First-principles data

formula & space group & system & method & remark & result & experiment \\
\hline
IrSi2Ta2 & C2/m, no. 12 & - & r²SCAN & - & N(E_F) including spin-orbit coupling 0.29 per eV per atom; E_coh (SOC) 6.77 eV atom⁻¹ & - \\
barium titanium sulfide & C2/m, no. 12 & in the BaHfS3 lattice & HSE & - & calculated energy band gap 0.89 eV & unstrained BaTiS3 (hexagonal, P63cm): band gap = 0.3 eV (approximate value) \\
CrPdPt3 & C2/m, no. 12 & - & r²SCAN & - & N(E_F) including spin-orbit coupling 0.94 per eV per atom & - \\
CaPt2Sc2 & I4/mmm, no. 139 & - & r²SCAN & - & B_0 90 GPa & - \\
CsHSe & Pm & - & r2SCAN+rVV10 & doubtful & directionally averaged hole effective mass (harmonic mean) 0.892 m₀ & - \\
CoCuNi3 & R3m, no. 160 & - & r²SCAN & - & reflectivity (450 nm) 63 %; reflectivity (550 nm) 65 %; reflectivity (633 nm) 68 %; reflectivity (650 nm) 69 % & - \\
TiWMoO8 & P21 & - & HSE06, on the structure from r2SCAN+rVV10 & - & HSE06 electronic dielectric constant 5.47 & - \\
ditantalum silicide & I4/mcm, no. 140 & +1.2% axial strain in the [100] direction & GGA-PBEsol & - & electronic density of states near the Fermi level (within about 0.2 eV) 0.559 states/eV per atom; elastic strain energy 1.573 meV per atom; σ_uniaxial (tensile > 0) 2.805 GPa & - \\
ruthenium metal & Pm-3n, no. 223 & - & PET-OMat-S (machine-learned potential) & - & lowest optical phonon frequency at Γ (imaginary shown as negative) 67.47 cm⁻¹ & - \\
C11H19Cl2NO3RuS2 & P-1, no. 2 & - & r2SCAN+rVV10 & - & Ru quadrupolar coupling constant C_Q (absolute value) 71.4 MHz; highest NQR transition frequency for Ru 19.1 MHz & - \\
AuNSr2 & R3m, no. 160 & - & r²SCAN & - & average Bader volume of Sr 19.2 Å³; average Bader volume of Au 36.9 Å³; average Bader volume of N 21.4 Å³ & - \\
CaGa4O7 & Pmn2_1, no. 31 & - & r²SCAN & - & mass-specific isochoric heat capacity at 298 K 0.519 J/(g K) & - \\
LaS6Tm3 & P2_1/m, no. 11 & - & HSE & 4f levels left out & calculated energy band gap 1.80 eV & - \\
NiS5Y6 & C2/m, no. 12 & - & r²SCAN & - & B_0 83 GPa & - \\
Co3NiPt12 & P4/mmm & - & r²SCAN & - & saturation magnetization 0.55 T; degree of spin polarisation at the Fermi energy -15 % & - \\
ZnHfN2 & I-42d & +0.8% biaxial strain in the (001) plane & r2SCAN+D3(BJ) & - & static dielectric constant 11.3 & - \\
ordered Cs1.5K0.5AuAs & Pm, no. 6 & - & r²SCAN & - & average electron effective mass 0.43 m₀ & - \\
O5Rb5Sb & C2, no. 5 & - & r²SCAN & - & single-crystal elastic constant C46 2.8 GPa & - \\
zinc tetraphosphide & P4_12_12, no. 92 & - & r²SCAN & - & mean Bader effective charge Q_B of Zn 0.77 e; mean Bader effective charge Q_B of P -0.19 e & - \\
CuO12Pu3Rb2 & P-1, no. 2 & - & r2SCAN+U & - & EFG V_zz (Rb) -2.20 ×10²¹ V/m²; η_Q(Rb) 0.16; Rb quadrupolar coupling constant C_Q (absolute value) 7.09 MHz; highest NQR transition frequency for Rb 3.56 MHz; EFG V_zz (Cu) -13.4 ×10²¹ V/m²; η_Q(Cu) 0.03 & - \\
AmCs2O4 & I4/mmm, no. 139 & - & r²SCAN & - & spacing between the uppermost valence band and the next one of like spin 0.15 eV & - \\
Ba2SrWO6 & C2/m & N on O's site, site 8j at 0.04 0.27 0.32 & r2SCAN with HSE06 band edges & - & emission linewidth at 300 K for electron capture by the 0 charge state 0.77 eV & - \\
Cu4Pt3 & R3m, no. 160 & (10-10) in-plane biaxial strain of +1.5% & EAM (force field) & - & elastic strain energy 3.602 meV per atom; mean in-plane stress (negative in compression) 2.905 GPa & - \\
ordered Ti0.5Zr0.5SnP & P4mm, no. 99 & - & r²SCAN & - & lowest optical phonon frequency at Γ (imaginary shown as negative) -57.26 cm⁻¹ & - \\
B2Co3Zr & R-3m, no. 166 & Ti replacing Zr (site 1 of 2), on 1 of 6 sublattice sites & vdW-DF-cx & - & electronic density of states near the Fermi level (within about 0.4 eV) 0.583 states/eV per atom & - \\
La2MnPt3Si4(001) & P-4m2, no. 115 & outermost layer half a layer of La, subsurface Pt, 2 Si, Pt, La and Si & r²SCAN & - & workfunction 1.89 eV & - \\
Co4MnTi & F-43m, no. 216 & (001) in-plane biaxial strain of -1.5% & GGA-PBEsol & - & magnetization M 1.27 μ_B/atom & - \\
NbRh & P2/m, no. 10 & P = 6 GPa & HSE & - & calculated energy band gap 0.00 eV & NbRh (L1_0, P4/mmm) at ambient pressure: band gap = 0 eV (a metal, no gap) \\
Au3Sr2 & Cmcm, no. 63 & - & r²SCAN & - & real dielectric function ε_1(633 nm) -4.0; imaginary part of the dielectric constant at a wavelength of 633 nm 11 & - \\
La2Zn3Ge4 & Cmce & - & r²SCAN & - & EFG V_zz (La) 1.97 ×10²¹ V/m²; η_Q(La) 0.36; La quadrupolar coupling constant C_Q (absolute value) 9.80 MHz; highest NQR transition frequency for La 2.07 MHz & - \\
ordered ZnSe0.2S0.8(100) & I-4m2, no. 119 & outermost layer Zn5SeS4, subsurface Zn5SeS4, from the bulk band edges & r²SCAN & - & surface IP 6.17 eV & - \\
NiO4Te & Imma, no. 74 & - & HSE & - & calculated E_g^dir 2.71 eV; calculated E_g^SOC 2.44 eV & - \\